In3CrF6 in R-3, (11-20) surface by DFT-r2SCAN -> surface energy 0.22 J/m²
cubic GeS2 in #227, (221) facet by DFT-r2SCAN -> surface energy 0.21 J/m²
orthorhombic Ba6Mg2In in #69, (100) facet, slab thickness = 12.1 Å by SG4 (remark: doubtful: it includes the strain energy of another functional's geometry) -> surface energy 0.42 J/m²
orthorhombic HfRuSi in #62, (010) facet, slab thickness = 8.1 Å by DFT-r2SCAN -> surface energy 2.68 J/m²
orthorhombic SrAl2 in #74, (101) facet, Sr termination above 2 Al by DFT-r2SCAN -> surface energy 0.98 J/m²
rhombohedral Zr4O in #148, (10-11) facet by r²SCAN+rVV10 -> surface energy 2.18 J/m²
triclinic ordered Mn2Ga0.5Al0.5 in #2, (010) facet, half a plane of Al termination above Mn by DFT-r2SCAN -> surface energy 1.81 J/m²
monoclinic FeV3O8 in #8, (010) facet, FeV3O8 termination above FeV3O8 by r²SCAN+U -> surface energy 0.75 J/m²